DFT results

[DFT-PBEsol] rock-salt HfC (space group Fm-3m): shear modulus μ = 191 GPa, modulus of elasticity = 456 GPa [expt.: shear modulus 195 GPa (B1 NaCl, 298 K), Young's modulus 462 GPa (polycrystal, 298 K, C/Hf 0.967, adjusted to zero porosity)]
[r2SCAN with HSE06 band edges] monoclinic GaAlO3 (space group C2/m), interstitial H atom (H_i), under the most favorable growth conditions for the defect (remark: further charges may be stable): defect formation enthalpy with the Fermi energy at midgap = 0.64 eV
[BEEF-vdW] monoclinic SBN50 (BaSrNb4O12) (space group P2/m), +2.4% (100) biaxial strain, out-of-plane dimension fixed (remark: doubtful): directionally averaged hole effective mass (harmonic mean) = 1.943 m_0
[r2SCAN with HSE06 band edges] monoclinic Nb2P4O15 (space group P21), F substituting for O (F_O), 2a position with (x, y, z) = (0.16, 0.21, 0.32) (remark: further charges may be stable): number of unpaired electrons in the +1 charge state = 0.00, number of unpaired electrons in the 0 charge state = 1
[DFT-r2SCAN] monoclinic Na17Al5O16 (space group Cm): average QTAIM charge of Na = 0.86 e, average QTAIM charge of Al = 2.54 e, average QTAIM charge of O = -1.70 e
[r2SCAN+U] NiTi0.25Mn0.75O3 (space group R-3), random solid solution: atomic volume = 9.6 Å³/atom
[r2SCAN+rVV10] tetragonal Cu3InTe4 (space group I-42m): E_f = -0.19 eV/atom
[DFT-r2SCAN] monoclinic Ca2PtGa3 (space group Cm): average volume of calcium atoms by Bader partitioning = 13.8 Å^3, average volume of platinum atoms by Bader partitioning = 29.5 Å^3, average volume of gallium atoms by Bader partitioning = 22.1 Å^3
[DFT-r2SCAN] orthorhombic Sc3Co3Ga8 (space group Immm): E_f = -0.46 eV/atom
[DFT-r2SCAN] PdPt14Sn (space group Amm2): atomic volume = 15.5 Å³/atom
[DFT-r2SCAN] tetragonal Fe2Pd9Sb (space group P4/mmm): D(E_F) with spin-orbit interaction = 0.56 per eV per atom
[r2SCANh] orthorhombic ScAl2N3 (space group Immm): calculated minimum direct energy gap = 3.461 eV
[DFT-HSE06] orthorhombic Ga2NSb (space group Pmc21), external pressure of 8 GPa: electronic density of states near the Fermi level (within about 0.2 eV) = 0.122 states/eV per atom
[a dielectric-dependent hybrid + spin-orbit coupling] β-Al0.75Ga1.25O3/β-Al1.5In0.25Ga0.25O3 heterojunction, (−201) orientation, at the in-plane lattice constant of β-Ga2O3 (remark: this method failed a lab check: barrier for holes): valence band offset ΔE_v (positive if lower in β-Al1.5In0.25Ga0.25O3) = 0.0783 eV
[DFT-r2SCAN] rhombohedral Ti3Nb3Pt2 (space group R32): DOS(E_F) = 0.53 per eV per atom
[DFT-r2SCAN] Sc2TiRu2 (space group Cmmm): Ti quadrupolar coupling constant C_Q (absolute value) = 6.27 MHz, highest zero-field quadrupole resonance frequency of the Ti nuclei = 1.34 MHz, Ru-site V_zz = 3.76 ×10²¹ V/m², η of the EFG at Ru = 0.35, Ru quadrupolar coupling constant C_Q (absolute value) = 41.8 MHz, highest zero-field quadrupole resonance frequency of the Ru nuclei = 12.3 MHz
[DFT-PBEsol] orthorhombic MgCdZn3Se5 (space group Imm2): lowest ω_opt(Γ) (< 0 if imaginary) = 37.11 cm⁻¹
[DFT-HSE06] rhombohedral ScInSe3 (space group R3m): calculated band gap E_g = 1.80 eV
[r2SCAN shifted to the HSE06 gap] orthorhombic Mg3HgO4 (space group Pmn21): index of refraction for a-polarized light (589 nm) = 1.99, refractive index for 589 nm light polarised parallel to the b-axis = 1.96, real part of the refractive index for E ∥ c at 589 nm = 2.02
[DFT-r2SCAN] hexagonal Sm3BeCrS7 (space group P63): Cr quadrupolar coupling constant C_Q (absolute value) = 3.69 MHz, highest zero-field quadrupole resonance frequency of the Cr nuclei = 1.84 MHz
[DFT-r2SCAN] tetragonal Cu2AuSiSe4 (space group I-42m): mean imaginary part of the interband dielectric function from 800 to 2500 nm = 7.3
[mTASK] rhombohedral zinc telluride (ZnTe) (space group R-3m), two-dimensional crystal, 3L: E_vac − E_CBM = 3.42 eV [expt.: ZnTe (zincblende, F-43m): surface electron affinity 3.53 eV]
[r2SCAN+U] LaPu2F11 (space group Ibam): average QTAIM charge of La = 2.44 e, average QTAIM charge of Pu = 2.84 e, average QTAIM charge of F = -0.74 e
[r2SCAN, against HSE06's band edges] MgZnSeS (space group P3m1), Sb on S's site: defect donor level below the conduction band edge = 2.38 eV, acceptor transition level relative to the valence band maximum = 1.50 eV, energy separation between the deepest defect level and the nearest band edge = 1.50 eV